triclinic lithium tetrachloroiodate (LiICl4) in P-1 | r2SCAN+D4, harmonic, at constant volume | CV(298 K) from r2SCAN harmonic phonons 141.0 J/(mol K)
trigonal Cs3Zn4Sb5O18 in P321, element: Cs | r2SCAN+rVV10, harmonic, at constant volume | CV(298 K) from r2SCAN harmonic phonons 579 J/(mol K)